First-principles data

Calculations on PtAu₂Sn₃ (space group #167) with r2SCAN meta-GGA yield a Vzz(Sn) of -7.38 ×10²¹ V/m² and an EFG asymmetry parameter η at the Sn site of 0.10.
With r2SCAN meta-GGA, we obtain for CaAgZn2Ga2 (space group P-3m1) a Vzz(Ca) of -0.22 ×10²¹ V/m², an EFG asymmetry parameter η at the Ca site of 0.00, an absolute value of the nuclear quadrupole coupling constant of calcium of 0.214 MHz, a Ca NQR frequency ν_NQR (highest line) of 0.046 MHz, a Vzz(Ag) of 0.94 ×10²¹ V/m² and an EFG asymmetry parameter η at the Ag site of 0.00.
With r2SCAN meta-GGA, we obtain for Gd₄MgIr (space group #216) a Vzz(Mg) of 0.49 ×10²¹ V/m², an EFG asymmetry parameter η at the Mg site of 0.11, an absolute value of the nuclear quadrupole coupling constant of magnesium of 2.36 MHz and a Mg NQR frequency ν_NQR (highest line) of 0.706 MHz.
With r2SCAN meta-GGA, we obtain for MgRh₂B₂ (space group #70) a Vzz(B) of 1.57 ×10²¹ V/m², an EFG asymmetry parameter η at the B site of 0.88, an absolute value of the nuclear quadrupole coupling constant of boron of 1.54 MHz and a B NQR frequency ν_NQR (highest line) of 0.864 MHz.
With r2SCAN meta-GGA, we obtain for YCuMgSe₃ (space group #11) a Vzz(Mg) of -0.47 ×10²¹ V/m², an EFG asymmetry parameter η at the Mg site of 0.08, an absolute value of the nuclear quadrupole coupling constant of magnesium of 2.26 MHz and a Mg NQR frequency ν_NQR (highest line) of 0.677 MHz.
Calculations on Y₆GeP₂Se₃ (space group #12) with r2SCAN meta-GGA yield a Vzz(Ge) of -0.57 ×10²¹ V/m², an EFG asymmetry parameter η at the Ge site of 0.62, an absolute value of the nuclear quadrupole coupling constant of germanium of 2.69 MHz, a Ge NQR frequency ν_NQR (highest line) of 0.434 MHz, a Vzz(P) of 0.49 ×10²¹ V/m² and an EFG asymmetry parameter η at the P site of 0.60.
Calculations on Y₂CuAl (space group #123) with r2SCAN meta-GGA yield a Vzz(Y) of -0.86 ×10²¹ V/m², an EFG asymmetry parameter η at the Y site of 0.00, a Vzz(Cu) of 0.34 ×10²¹ V/m², an EFG asymmetry parameter η at the Cu site of 0.00, an absolute value of the nuclear quadrupole coupling constant of copper of 1.81 MHz and a Cu NQR frequency ν_NQR (highest line) of 0.907 MHz.
With r2SCAN meta-GGA, we obtain for Hf₂Zr₁₃ (space group #2) a Vzz(Hf) of -6.58 ×10²¹ V/m², an EFG asymmetry parameter η at the Hf site of 0.42, an absolute value of the nuclear quadrupole coupling constant of hafnium of 536 MHz and a Hf NQR frequency ν_NQR (highest line) of 113 MHz.
With r2SCAN meta-GGA, we obtain for Ta₆RuRh₅ (space group #71) a Vzz(Ru) of 0.40 ×10²¹ V/m², an EFG asymmetry parameter η at the Ru site of 0.80, an absolute value of the nuclear quadrupole coupling constant of ruthenium of 4.40 MHz and a Ru NQR frequency ν_NQR (highest line) of 1.20 MHz.
Calculations on Ba₂Ca₃Pd₄ (space group #14) with r2SCAN meta-GGA yield a Vzz(Ba) of -4.53 ×10²¹ V/m², an EFG asymmetry parameter η at the Ba site of 0.49, an absolute value of the nuclear quadrupole coupling constant of barium of 25.9 MHz and a Ba NQR frequency ν_NQR (highest line) of 13.4 MHz.
Calculations on Cs₂LiGaBi₂ (space group #72) with r2SCAN+rVV10 yield a Vzz(Bi) of -49.1 ×10²¹ V/m², an EFG asymmetry parameter η at the Bi site of 0.19, an absolute value of the nuclear quadrupole coupling constant of bismuth of 501 MHz and a Bi NQR frequency ν_NQR (highest line) of 83.2 MHz.
With r2SCAN meta-GGA, we obtain for MgHfZn₂ (space group #123) a Vzz(Mg) of -0.10 ×10²¹ V/m², an EFG asymmetry parameter η at the Mg site of 0.00, an absolute value of the nuclear quadrupole coupling constant of magnesium of 0.472 MHz, a Mg NQR frequency ν_NQR (highest line) of 0.142 MHz, a Vzz(Hf) of 10.8 ×10²¹ V/m² and an EFG asymmetry parameter η at the Hf site of 0.00.
Calculations on C₂₂H₁₈Cl₂N₂Pd (space group #2) with r2SCAN+rVV10 yield a Vzz(N) of -4.20 ×10²¹ V/m², an EFG asymmetry parameter η at the N site of 0.08, an absolute value of the nuclear quadrupole coupling constant of nitrogen of 2.08 MHz, a N NQR frequency ν_NQR (highest line) of 1.60 MHz, a Vzz(Cl) of 18.7 ×10²¹ V/m² and an EFG asymmetry parameter η at the Cl site of 0.12.
Calculations on YCuAu₄Ga₂ (space group #166) with r2SCAN meta-GGA yield a Vzz(Ga) of 4.01 ×10²¹ V/m², an EFG asymmetry parameter η at the Ga site of 0.00, an absolute value of the nuclear quadrupole coupling constant of gallium of 16.6 MHz and a Ga NQR frequency ν_NQR (highest line) of 8.29 MHz.
Calculations on Ba6CmO8 (space group Fm-3m) with r2SCAN meta-GGA yield a Vzz(Ba) of 15.1 ×10²¹ V/m², an EFG asymmetry parameter η at the Ba site of 0.83, an absolute value of the nuclear quadrupole coupling constant of barium of 86.3 MHz and a Ba NQR frequency ν_NQR (highest line) of 47.9 MHz.
Calculations on Sr₂LaWN₄ (space group #31) with r2SCAN meta-GGA yield a Vzz(Sr) of 4.27 ×10²¹ V/m², an EFG asymmetry parameter η at the Sr site of 0.82, an absolute value of the nuclear quadrupole coupling constant of strontium of 31.5 MHz, a Sr NQR frequency ν_NQR (highest line) of 4.95 MHz, a Vzz(La) of 9.53 ×10²¹ V/m² and an EFG asymmetry parameter η at the La site of 0.42.
With r2SCAN meta-GGA, we obtain for CaRuAl₁₁ (space group #12) a Vzz(Ca) of 0.83 ×10²¹ V/m², an EFG asymmetry parameter η at the Ca site of 0.62, an absolute value of the nuclear quadrupole coupling constant of calcium of 0.823 MHz, a Ca NQR frequency ν_NQR (highest line) of 0.169 MHz, a Vzz(Ru) of 0.91 ×10²¹ V/m² and an EFG asymmetry parameter η at the Ru site of 0.89.
Calculations on SrWNiP₂ (space group #119) with r2SCAN meta-GGA yield a Vzz(Sr) of -4.10 ×10²¹ V/m², an EFG asymmetry parameter η at the Sr site of 0.00, an absolute value of the nuclear quadrupole coupling constant of strontium of 30.2 MHz, a Sr NQR frequency ν_NQR (highest line) of 5.04 MHz, a Vzz(W) of 11.6 ×10²¹ V/m² and an EFG asymmetry parameter η at the W site of 0.00.
With r2SCAN+rVV10, we obtain for Tl₂(SH)Cl (space group #11) a Vzz(H) of 2.22 ×10²¹ V/m², an EFG asymmetry parameter η at the H site of 0.01, an absolute value of the nuclear quadrupole coupling constant of hydrogen of 0.153 MHz, a H NQR frequency ν_NQR (highest line) of 0.115 MHz, a Vzz(S) of 15.9 ×10²¹ V/m² and an EFG asymmetry parameter η at the S site of 0.03.
With r2SCAN+rVV10, we obtain for Rb₂LiCaBr₅ (space group #36) a Vzz(Li) of 0.12 ×10²¹ V/m², an EFG asymmetry parameter η at the Li site of 0.47, an absolute value of the nuclear quadrupole coupling constant of lithium of 0.116 MHz, a Li NQR frequency ν_NQR (highest line) of 0.060 MHz, a Vzz(Ca) of -1.51 ×10²¹ V/m² and an EFG asymmetry parameter η at the Ca site of 0.91.
Calculations on PtS₂ (space group #166) with r2SCAN+rVV10 yield a Vzz(S) of -6.01 ×10²¹ V/m², an EFG asymmetry parameter η at the S site of 0.00, an absolute value of the nuclear quadrupole coupling constant of sulfur of 10.1 MHz and a S NQR frequency ν_NQR (highest line) of 5.04 MHz.
Calculations on Mg₂MnWO₆ (space group #14) with r2SCAN+U yield a Vzz(Mg) of -1.85 ×10²¹ V/m², an EFG asymmetry parameter η at the Mg site of 0.33, an absolute value of the nuclear quadrupole coupling constant of magnesium of 8.89 MHz, a Mg NQR frequency ν_NQR (highest line) of 2.61 MHz, a Vzz(Mn) of -7.21 ×10²¹ V/m² and an EFG asymmetry parameter η at the Mn site of 0.84.
With r2SCAN+rVV10, we obtain for Ag₂(SH)Cl (space group #99) a Vzz(Ag) of -11.0 ×10²¹ V/m², an EFG asymmetry parameter η at the Ag site of 0.89, a Vzz(H) of 2.24 ×10²¹ V/m², an EFG asymmetry parameter η at the H site of 0.00, an absolute value of the nuclear quadrupole coupling constant of hydrogen of 0.155 MHz and a H NQR frequency ν_NQR (highest line) of 0.116 MHz.
Calculations on Mn4AuGaC2 (space group P-6m2) with r2SCAN meta-GGA yield a Vzz(Ga) of -10.3 ×10²¹ V/m², an EFG asymmetry parameter η at the Ga site of 0.00, an absolute value of the nuclear quadrupole coupling constant of gallium of 42.5 MHz, a Ga NQR frequency ν_NQR (highest line) of 21.2 MHz, a Vzz(C) of 0.39 ×10²¹ V/m² and an EFG asymmetry parameter η at the C site of 0.00.
With r2SCAN meta-GGA, we obtain for KLi₂BO₃ (space group #62) a Vzz(K) of -1.68 ×10²¹ V/m², an EFG asymmetry parameter η at the K site of 0.00, an absolute value of the nuclear quadrupole coupling constant of potassium of 2.44 MHz, a K NQR frequency ν_NQR (highest line) of 1.22 MHz, a Vzz(Li) of 0.23 ×10²¹ V/m² and an EFG asymmetry parameter η at the Li site of 0.96.
Calculations on Sr2PdAu3Ga4 (space group P-4m2) with r2SCAN meta-GGA yield a Vzz(Sr) of 1.08 ×10²¹ V/m², an EFG asymmetry parameter η at the Sr site of 0.65, an absolute value of the nuclear quadrupole coupling constant of strontium of 7.97 MHz, a Sr NQR frequency ν_NQR (highest line) of 1.28 MHz, a Vzz(Pd) of 7.29 ×10²¹ V/m² and an EFG asymmetry parameter η at the Pd site of 0.00.
Calculations on Li₄Y₃NpTe₈ (space group #166) with r2SCAN+rVV10 yield a Vzz(Y) of -0.37 ×10²¹ V/m² and an EFG asymmetry parameter η at the Y site of 0.69.
Calculations on MoIrPt₂ (space group #25) with r2SCAN meta-GGA yield a Vzz(Mo) of 4.50 ×10²¹ V/m², an absolute value of the nuclear quadrupole coupling constant of molybdenum of 2.40 MHz and a Mo NQR frequency ν_NQR (highest line) of 0.683 MHz.
With r2SCAN+rVV10, we obtain for C₁₈H₃₀Ag₆N₄O₁₈S₂ (space group #2) a Vzz(S) of -0.57 ×10²¹ V/m², an EFG asymmetry parameter η at the S site of 0.83, an absolute value of the nuclear quadrupole coupling constant of sulfur of 0.963 MHz and a S NQR frequency ν_NQR (highest line) of 0.534 MHz.
With r2SCAN+rVV10, we obtain for SnBiAs (space group #12) a Vzz(As) of 3.91 ×10²¹ V/m², an EFG asymmetry parameter η at the As site of 0.55, an absolute value of the nuclear quadrupole coupling constant of arsenic of 29.4 MHz and an As NQR frequency ν_NQR (highest line) of 15.4 MHz.
With r2SCAN meta-GGA, we obtain for CaIrPdSi₂ (space group #119) a Vzz(Ca) of -1.23 ×10²¹ V/m², an EFG asymmetry parameter η at the Ca site of 0.00, an absolute value of the nuclear quadrupole coupling constant of calcium of 1.21 MHz, a Ca NQR frequency ν_NQR (highest line) of 0.260 MHz, a Vzz(Pd) of 1.81 ×10²¹ V/m² and an EFG asymmetry parameter η at the Pd site of 0.00.
With r2SCAN+rVV10, we obtain for C9H7FO4 (space group P-1) a Vzz(F) of 27.8 ×10²¹ V/m² and an EFG asymmetry parameter η at the F site of 0.24.